DFT results

Within HSE06+SOC, n-type conduction in orthorhombic Cs$_2$Al$_2$Si$_3$O$_{10}$ in #43 is found to have a Seebeck coefficient at 600 K (doping 1e+18 per cm³) of -481 μV/K, a Seebeck coefficient at 600 K (doping 1e+19 per cm³) of -286 μV/K and a Seebeck coefficient at 600 K (doping 1e+20 per cm³) of -114 μV/K.